First-principles data

We ran the study of doping limits (r²SCAN+rVV10, against HSE06's band edges) on Ba3Zr2O7 (space group I4/mmm) and found that its n-type pinning energy below the CBM is -0.53 eV and its p-type Fermi level limit above E<sub>v</sub> is 0.91 eV.
When triclinic O<sub>2</sub>PbRb<sub>2</sub> (space group P-1) is calculated with the study of doping limits (r²SCAN, against HSE06's band edges), the n-type pinning energy below the CBM is -0.16 eV.
We ran the study of doping limits (r²SCAN, against HSE06's band edges) on tetragonal Mg<sub>3</sub>Te<sub>4</sub>Zn (space group I-42m) and found that its n-type pinning energy below the CBM is 0.33 eV.
When Mg2In2Se5 (space group P-3m1) is calculated with the study of doping limits (r²SCAN+rVV10, against HSE06's band edges), the n-type pinning energy below the CBM is -0.02 eV, the p-type Fermi level limit above E<sub>v</sub> is 0.86 eV and the larger of the n-type and p-type doping limits is 0.86 eV.
We ran the study of doping limits (r²SCAN, against HSE06's band edges) on sapphire (aluminum(III) oxide) and found that its n-type pinning energy below the CBM is 1.53 eV and its p-type Fermi level limit above E<sub>v</sub> is 0.86 eV.
When tetragonal Ag<sub>2</sub>GaInS<sub>4</sub> (space group I-42m) is calculated with the study of doping limits (r²SCAN, against HSE06's band edges), the n-type pinning energy below the CBM is 0.09 eV.
When GaIr(BO3)2 (space group R-3) is calculated with the study of doping limits (r²SCAN, against HSE06's band edges), the n-type pinning energy below the CBM is 1.79 eV.